formula & symmetry & method & result \\
\hline
TiPt2Cu & I4/mmm & r2SCAN & unit cell volume 114.2 Å³; number of formula units Z 2 \\
GeLi2S4Zn & Aem2 & SevenNet-l3i5+D3(BJ) (machine-learned potential) & volume of the unit cell 622.7 Å³; number of formula units Z 4; volume per atom 19.46 Å³ \\
intermetallic FeCo2Ni5 & Pm & MACE-MPA-0 (machine-learned potential) & cell volume V 88.59 Å³; number of atoms in the cell 8; volume per atom 11.07 Å³ \\
W2CoNiSi8 & P2/m & PET-OMat-S (machine-learned potential) & volume of the conventional unit cell 173.0 Å³; number of atoms in the cell 12 \\